Computed values

RPBE run on Co3PdMn2 [P3m1, no. 156] (remark: another spin order may be lower) finished: total magnetic moment per formula unit = 5.49 μB
DFT-r2SCAN run on Ca2FeCu2ZnAs4 [P3m1, no. 156] finished: total magnetic moment per formula unit = 0.00 μB
DFT-r2SCAN run on Hf3Ti2NbN6 [Cm] finished: total magnetic moment per formula unit = 0.00 μB
DFT-r2SCAN run on boron oxyfluoride (BOF) [P63, no. 173] finished: total magnetic moment per formula unit = 0.00 μB
DFT-HSE06 run on CaB4O7 [Pmn21] finished: total magnetic moment per formula unit = 0.00 μB
DFT-HSE06 run on MgMn4Se5 [I-4, no. 82] finished: total magnetic moment per formula unit = 0.00 μB
DFT-r2SCAN run on Zr2B [P63/mmc] finished: total magnetic moment per formula unit = 0.00 μB
DFT-PBE run on Fe2CoNi [P4/mmm, no. 123] finished: total magnetic moment per formula unit = 7.97 μB
r2SCAN+U run on copper(I) phosphate (Cu3PO4) [P-43n, no. 218] finished: total magnetic moment per formula unit = 0.00 μB
DFT-r2SCAN run on Al2TaV3O13 [C2/m, no. 12] finished: total magnetic moment per formula unit = 0.00 μB
DFT-r2SCAN run on MnFe3Si4 [R3] finished: total magnetic moment per formula unit = 5.16 μB
DFT-r2SCAN run on GdMgIr4 [F-43m, no. 216] finished: total magnetic moment per formula unit = 6.74 μB